We ran PBE0 on F on O's site next to Zr on Al's site in α-Al2O3 in R-3c and found that its complex binding energy (positive means attraction) for F_O (q = +1) + Zr_Al (q = +1) → (F_O–Zr_Al) (q = +2) is -0.51 eV, its complex binding energy (positive means attraction) for F_O (q = +1) + Zr_Al (q = 0) → (F_O–Zr_Al) (q = +1) is 0.19 eV, its complex binding energy (positive means attraction) for F_O (q = +1) + Zr_Al (q = -1) → (F_O–Zr_Al) (q = 0) is 1.08 eV, its complex binding energy (positive means attraction) for F_O (q = -1) + Zr_Al (q = 0) → (F_O–Zr_Al) (q = -1) is 2.08 eV and its complex binding energy (positive means attraction) for F_O (q = -1) + Zr_Al (q = -1) → (F_O–Zr_Al) (q = -2) is 2.40 eV. When a Ga-on-Zr substitution neighboring a F-on-O substitution (GaZr–FO) in monoclinic zirconia in P21/c is calculated with DFT (r2SCAN), the complex binding energy (positive means attraction) for F_O (q = +1) + Ga_Zr (q = 0) → (F_O–Ga_Zr) (q = +1) is 0.27 eV and the complex binding energy (positive means attraction) for F_O (q = +1) + Ga_Zr (q = -1) → (F_O–Ga_Zr) (q = 0) is 0.52 eV. When a Si-on-Ga substitution neighboring a Si-on-Ga substitution (SiGa–SiGa) in beta-gallium oxide is calculated with hybrid DFT (HSE06), the complex binding energy (positive means attraction) for Fermi level at the host's own trapped hole's level is -0.30 eV, the complex binding energy (positive means attraction) for Fermi level in the middle of the gap is -0.30 eV, the complex binding energy (positive means attraction) for Fermi level at the conduction band minimum is -0.30 eV and the complex binding energy (positive means attraction) for neutral pair from neutral constituents is -0.30 eV. We ran hybrid DFT (HSE06) on a Hf-on-Si substitution neighboring a C-on-O substitution (HfSi–CO) in alpha-quartz silica in P3221 (remark: C_O–Hf_Si(+4) can rearrange into a lower defect; C_O–Hf_Si(+4) has rearranged away from the named sites; C_O–Hf_Si(+4) may not be converged; the host may rearrange around C_O–Hf_Si(+4)) and found that its complex binding energy (positive means attraction) for C_O (q = +2) + Hf_Si (q = 0) + 2 h⁺ → (C_O–Hf_Si) (q = +4) is 2.45 eV. We ran hybrid DFT (HSE06) on a Ta-on-Hf substitution neighboring a Mg-on-Hf substitution (TaHf–MgHf) in ferroelectric orthorhombic hafnium oxide (remark: some electrons of Mg_Hf–Ta_Hf(-5) may be the host's own; Mg_Hf–Ta_Hf(-5) may not be converged; some electrons of Ta_Hf(-3) may be the host's own) and found that its complex binding energy (positive means attraction) for Mg_Hf (q = -2) + Ta_Hf (q = -3) → (Mg_Hf–Ta_Hf) (q = -5) is -0.65 eV. When As on C's site next to Sn on C's site in C in Fd-3m is calculated with hybrid DFT (HSE06) (remark: As_C–Sn_C(0) may not be converged), the complex binding energy (positive means attraction) for Fermi level at the conduction band minimum is -2.34 eV and the complex binding energy (positive means attraction) for neutral pair from neutral constituents is -2.34 eV. We ran hybrid DFT (HSE06) on a Ga-on-Zn antisite neighboring an Al-on-Zn substitution (GaZn–AlZn) in IGZO (InGaZnO4) in P2/m (ordered alloy phase) and found that its complex binding energy (positive means attraction) for Al_Zn (q = +1) + Ga_Zn (q = +1) → (Al_Zn–Ga_Zn) (q = +2) is -0.42 eV. We ran DFT (r2SCAN) on a P-on-N substitution neighboring a Cd-on-Ga substitution (PN–CdGa) in gallium nitride (GaN) (remark: Cd_Ga–P_N can rearrange into a lower defect) and found that its complex binding energy (positive means attraction) for Cd_Ga (q = 0) + P_N (q = 0) → (Cd_Ga–P_N) (q = 0) is 0.46 eV and its complex binding energy (positive means attraction) for Cd_Ga (q = -1) + P_N (q = 0) → (Cd_Ga–P_N) (q = -1) is -0.19 eV.